| Crystal | Symmetry | Theory | Highest phonon frequency [cm-1] | Highest longitudinal phonon frequency at gamma [cm-1] | Mean phonon frequency [cm-1] | Debye temperature of the mean phonon frequency [K] | Widest phonon gap [cm-1] | Zero point energy [meV/atom] |
|---|---|---|---|---|---|---|---|---|
| Ca₅GeSe₆ | C2/m, monoclinic | r2SCAN+rVV10 | 265 | 265 | 145 | 278 | 0 | 26.9 |